Calculations on Ta2BaO6 [P4/mmm, no. 123] with r2SCAN+rVV10 yield a conventional cell volume of 126.5 Å³ and a number of atoms in the cell of 9. Calculations on Rb2TeF7 [C2/c] with r2SCAN yield a conventional cell volume (40 atoms) of 685.6 Å³. With r2SCAN, we obtain for Mg2BaO3 [Immm, no. 71] a conventional cell volume (Z = 2) of 158.6 Å³. With PBEsol, we obtain for LaScZn8Ga4 [C2/m] a conventional cell volume (28 atoms) of 468.8 Å³.